{"formula": "RuAgO3", "sg": "R-3, #148", "xc": "r²SCAN", "energy separation to the next valence band of the same spin [eV]": 0.53}
{"formula": "CrAlCu2O4", "sg": "P-3m1, #164", "xc": "r2SCAN+U", "energy separation to the next valence band of the same spin [eV]": 0.00}
{"formula": "VHfBr6", "sg": "P-31m, #162", "xc": "r2SCAN+U+rVV10", "energy separation to the next valence band of the same spin [eV]": 0.00}
{"formula": "MoPaBi2O8", "sg": "Cmmm, #65", "xc": "r²SCAN", "energy separation to the next valence band of the same spin [eV]": 0.95}
{"formula": "CsO3", "sg": "P21/c, #14", "xc": "r²SCAN", "energy separation to the next valence band of the same spin [eV]": 0.00}
{"formula": "OsAg2Br6", "sg": "R-3, #148", "xc": "r2SCAN+rVV10", "energy separation to the next valence band of the same spin [eV]": 0.18}
{"formula": "Sr3CaMn2O8", "sg": "P4mm", "xc": "r2SCAN+U", "energy separation to the next valence band of the same spin [eV]": 0.00}
{"formula": "CoSO4·H2O", "sg": "C2/c", "xc": "r2SCAN+U", "energy separation to the next valence band of the same spin [eV]": 0.01}
{"formula": "CrBeTlS3", "sg": "Cmcm, #63", "xc": "r²SCAN", "energy separation to the next valence band of the same spin [eV]": 0.31}
{"formula": "NaCoCO7S", "sg": "P1, #1", "xc": "r2SCAN+U", "energy separation to the next valence band of the same spin [eV]": 0.25}
{"formula": "RuCoSr3O6", "sg": "C2/c, #15", "xc": "r2SCAN+U", "energy separation to the next valence band of the same spin [eV]": 0.00}
{"formula": "VCl2·2H2O", "sg": "C2/m", "xc": "r2SCAN+U+rVV10", "energy separation to the next valence band of the same spin [eV]": 0.18}
{"formula": "K3Ca2PuO6", "sg": "C2/m", "xc": "r²SCAN", "energy separation to the next valence band of the same spin [eV]": 0.00}
{"formula": "V2AgO6", "sg": "P-1, #2", "xc": "r²SCAN", "energy separation to the next valence band of the same spin [eV]": 0.50}
{"formula": "MnRbCl3", "sg": "Pm-3m, #221", "xc": "r2SCAN+U", "energy separation to the next valence band of the same spin [eV]": 0.00}
{"formula": "KCuPO4·H2O", "sg": "P21/c, #14", "xc": "r²SCAN", "energy separation to the next valence band of the same spin [eV]": 0.00}
{"formula": "CrPbLiO4", "sg": "Imma, #74", "xc": "r2SCAN+U", "energy separation to the next valence band of the same spin [eV]": 0.00}
{"formula": "FeNaKBr4", "sg": "P21, #4", "xc": "r2SCAN+U+rVV10", "energy separation to the next valence band of the same spin [eV]": 0.00}
{"formula": "RuO5S", "sg": "C2/c, #15", "xc": "r²SCAN", "energy separation to the next valence band of the same spin [eV]": 0.00}
{"formula": "VCa2O3", "sg": "P-3m1, #164", "xc": "r2SCAN+U", "energy separation to the next valence band of the same spin [eV]": 0.00}
{"formula": "AgPd(SO4)2", "sg": "P-1", "xc": "r²SCAN", "energy separation to the next valence band of the same spin [eV]": 0.35}
{"formula": "NbInF5", "sg": "Imma, #74", "xc": "r²SCAN", "energy separation to the next valence band of the same spin [eV]": 1.77}
{"formula": "CoB4O7", "sg": "Cmcm, #63", "xc": "r2SCAN+U", "energy separation to the next valence band of the same spin [eV]": 0.00}
{"formula": "Rb3Mg2NpSe6", "sg": "C2/m", "xc": "r2SCAN+rVV10", "energy separation to the next valence band of the same spin [eV]": 0.06}
{"formula": "Na3Pu3TeS8", "sg": "R-3m", "xc": "r²SCAN", "energy separation to the next valence band of the same spin [eV]": 0.00, "energy distance to the opposite-spin VBM [eV]": 1.11}
{"formula": "FeNa2O3", "sg": "P-1, #2", "xc": "r2SCAN+U", "energy separation to the next valence band of the same spin [eV]": 0.25}
{"formula": "NpCe2Na3Te6", "sg": "C2/m, #12", "xc": "r2SCAN+rVV10", "energy separation to the next valence band of the same spin [eV]": 0.00, "energy distance to the opposite-spin VBM [eV]": 0.88}
{"formula": "FeAgTlCl5", "sg": "C2/c, #15", "xc": "r2SCAN+U+rVV10", "energy separation to the next valence band of the same spin [eV]": 0.02}
{"formula": "GaNiFrF6", "sg": "Imma, #74", "xc": "r2SCAN+U", "energy separation to the next valence band of the same spin [eV]": 0.09}
{"formula": "VSc3Na4Se8", "sg": "R-3m, #166", "xc": "r²SCAN", "energy separation to the next valence band of the same spin [eV]": 0.00}
{"formula": "La7BBr12", "sg": "R-3, #148", "xc": "r2SCAN+rVV10", "energy separation to the next valence band of the same spin [eV]": 0.04}
{"formula": "CoNiMg14O16", "sg": "Pmmm, #47", "xc": "r2SCAN+U", "energy separation to the next valence band of the same spin [eV]": 0.01}